- Sr₄Sn₃O₁₀ in I4/mmm: r²SCAN electron density of states mass 0.34 m_e, effective density of conduction states at 300 K 5e+18 per cm³, distance to the next conduction band 1.23 eV, hole mass 2.4 m_e, hole density of states mass 3.5 m_e, effective density of valence states at 300 K 1.6e+20 per cm³
- La2AgPtO6 in C2/m: r²SCAN electron density of states mass 11 m_e, effective density of conduction states at 300 K 9.4e+20 per cm³, distance to the next conduction band of its spin 1.86 eV, hole mass 3.9 m_e, hole density of states mass 4.0 m_e, effective density of valence states at 300 K 2e+20 per cm³
- buetschliite-type K₂Mn(SeO₃)₂: r2SCAN+U electron density of states mass 8.7 m_e, effective density of conduction states at 300 K 6.5e+20 per cm³, distance to the next conduction band of its spin 0.03 eV, hole mass 2.3 m_e, hole density of states mass 4.9 m_e, effective density of valence states at 300 K 2.8e+20 per cm³
- Ba₃In₂TeO₉ in P3̄m1: r²SCAN electron density of states mass 0.22 m_e, effective density of conduction states at 300 K 2.5e+18 per cm³, distance to the next conduction band 3.79 eV, hole mass 3.1 m_e, hole density of states mass 6.7 m_e, effective density of valence states at 300 K 4.3e+20 per cm³